ZrCu2GeS4 (space group C2/m) by r2SCAN -> unit cell volume 309.6 Å³, number of atoms in the cell 16
BaLiCs2Br5 (space group Cmc2_1) by r2SCAN+rVV10 -> unit cell volume 1374 Å³, number of formula units Z 4, volume per atom 38.17 Å³
AlB3O6 (space group C2) by r2SCAN -> unit cell volume 212.0 Å³, number of formula units Z 2
La2O3 (space group R-3c) by PBEsol -> unit cell volume (hexagonal axes) 514.2 Å³, number of atoms in the cell 30, volume per atom 17.14 Å³
antifluorite Li2Te by PBE -> unit cell volume 276.5 Å³, number of atoms in the cell 12, volume per atom 23.04 Å³
Ga4Cu2Fe (space group I4/mmm) by r2SCAN (remark: doubtful: a missing or small moment may come from starting with too little spin, or none) -> unit cell volume 193.9 Å³, number of atoms in the cell 14, volume per atom 13.85 Å³
AgYO2 (space group R-3m) by r2SCAN -> unit cell volume (hexagonal axes, 12 atoms) 197.9 Å³, volume per atom 16.49 Å³
CaCd15Ge15SiAs32 (space group P1) by HSEsol -> unit cell volume 1578 Å³, number of atoms in the cell 64
Al2Mn (space group P4/mmm) by PBEsol -> unit cell volume (Z = 1) 46.71 Å³, volume per atom 15.57 Å³
ZnMg4Sb (space group R-3m) by PBEsol -> unit cell volume (hexagonal axes) 427.4 Å³, number of atoms in the cell 18
Zn2CuPd6 (space group P4_2/mnm) by r2SCAN -> unit cell volume 254.5 Å³, number of formula units Z 2
VTiO4 (space group Pc) by PBE -> unit cell volume 125.1 Å³, number of formula units Z 2
Al3Co8Nb4Si (space group I4/mmm) by r2SCAN -> unit cell volume (Z = 2) 414.1 Å³
V2PbBa3O8 (space group Amm2) by MACE-MPA-0 (machine-learned potential) -> unit cell volume (28 atoms) 436.3 Å³
Cu2Zr3 (space group I4/mmm) by mBEEF -> unit cell volume (Z = 2) 182.7 Å³
Ag2BaBSe4 (space group I-42m) by PBEsol -> unit cell volume 360.5 Å³, number of atoms in the cell 16